DFT results

AgAs2In3Te2 (P-4m2) / r2SCAN+rVV10 / occupied As 4s band center relative to the Fermi level: -11.09 eV / arsenic 4p occupation number per atom: 3.7 / occupied As 4p band center relative to the Fermi level: -3.04 eV / tellurium 5s occupation number per atom: 1.7 / occupied Te 5s band center relative to the Fermi level: -11.33 eV / tellurium 5p occupation number per atom: 4.5
AlS2Te (R-3m) / r²SCAN / occupied S 3p band center relative to the Fermi level: -4.40 eV
La4SbTe3 (I4/mmm) / r2SCAN+rVV10 / occupied Sb 5p band center relative to the Fermi level: -2.56 eV / tellurium 5s occupation number per atom: 1.6 / occupied Te 5s band center relative to the Fermi level: -12.22 eV / tellurium 5p occupation number per atom: 4.4 / occupied Te 5p band center relative to the Fermi level: -3.98 eV
Bi2In8Sn3 (C2/m) / r²SCAN / occupied Sn 5p band center relative to the Fermi level: -3.00 eV / bismuth 6s occupation number per atom: 1.7 / occupied Bi 6s band center relative to the Fermi level: -10.74 eV / bismuth 6p occupation number per atom: 3.2 / occupied Bi 6p band center relative to the Fermi level: -2.69 eV
Al2Ba2Sb3 (C2/m) / r2SCAN+rVV10 / occupied Sb 5p band center relative to the Fermi level: -2.69 eV
In2RhS4 (Imma) / r²SCAN / occupied S 3p band center relative to the Fermi level: -4.25 eV
NiInSe2 (Cc) / r²SCAN / occupied Se 4p band center relative to the Fermi level: -4.42 eV
As2LaPd (Cmcm) / r²SCAN / occupied As 4s band center relative to the Fermi level: -11.27 eV / arsenic 4p occupation number per atom: 3.5 / occupied As 4p band center relative to the Fermi level: -3.66 eV
CuGe3Se4 (Pmn2_1) / r²SCAN / occupied Se 4p band center relative to the Fermi level: -3.52 eV
Pu3Rb4SnTe8 (R-3m) / r2SCAN+rVV10 / occupied Sn 5s band center relative to the Fermi level: -5.26 eV / tin 5p occupation number per atom: 1.8 / tellurium 5s occupation number per atom: 1.7 / occupied Te 5s band center relative to the Fermi level: -10.27 eV / tellurium 5p occupation number per atom: 4.6 / occupied Te 5p band center relative to the Fermi level: -1.84 eV
HgSnSe (P3m1) / r2SCAN+rVV10 / occupied Se 4p band center relative to the Fermi level: -3.67 eV
Ga5P3Te3 (Pmm2) / r2SCAN+rVV10 / occupied Te 5s band center relative to the Fermi level: -11.92 eV / tellurium 5p occupation number per atom: 4.2 / occupied Te 5p band center relative to the Fermi level: -3.58 eV
CuInTe2 (Pmn2_1) / r2SCAN+rVV10 / occupied Te 5s band center relative to the Fermi level: -12.14 eV / tellurium 5p occupation number per atom: 4.5 / occupied Te 5p band center relative to the Fermi level: -3.71 eV
P2Se3SnY6 (C2/m) / r²SCAN / occupied P 3p band center relative to the Fermi level: -3.35 eV / selenium 4p occupation number per atom: 4.7 / occupied Se 4p band center relative to the Fermi level: -4.67 eV
Ce3MnNa4Se8 (R-3m) / r2SCAN+rVV10 / occupied Se 4p band center relative to the Fermi level: -2.33 eV
LaCu3P2 (C2/m) / r²SCAN / occupied P 3p band center relative to the Fermi level: -3.91 eV
AsLa2Te (P4/mmm) / r2SCAN+rVV10 / occupied As 4p band center relative to the Fermi level: -2.42 eV / tellurium 5s occupation number per atom: 1.5 / occupied Te 5s band center relative to the Fermi level: -12.23 eV / tellurium 5p occupation number per atom: 4.3 / occupied Te 5p band center relative to the Fermi level: -4.03 eV
S2SbSeSn4 (P2/m) / r2SCAN+rVV10 / occupied Sb 5p band center relative to the Fermi level: -2.86 eV / selenium 4p occupation number per atom: 4.5 / occupied Se 4p band center relative to the Fermi level: -3.33 eV / sulfur 3p occupation number per atom: 4.5 / occupied S 3p band center relative to the Fermi level: -3.62 eV
CuKPaSe4 (P2_1/m) / r2SCAN+rVV10 / occupied Pa 5f band center relative to the Fermi level: -1.79 eV / selenium 4p occupation number per atom: 4.5 / occupied Se 4p band center relative to the Fermi level: -3.06 eV
Ba2In2LaSb4 (C2/m) / r2SCAN+rVV10 / occupied In 5s band center relative to the Fermi level: -6.19 eV / indium 5p occupation number per atom: 1.9 / antimony 5s occupation number per atom: 1.6 / occupied Sb 5s band center relative to the Fermi level: -9.53 eV / antimony 5p occupation number per atom: 4.0 / occupied Sb 5p band center relative to the Fermi level: -2.76 eV
AsGeLaNi2 (P4/nmm) / r²SCAN / occupied Ge 4s band center relative to the Fermi level: -8.94 eV / germanium 4p occupation number per atom: 2.9 / occupied Ge 4p band center relative to the Fermi level: -3.49 eV / arsenic 4s occupation number per atom: 1.5 / occupied As 4s band center relative to the Fermi level: -11.62 eV / arsenic 4p occupation number per atom: 3.8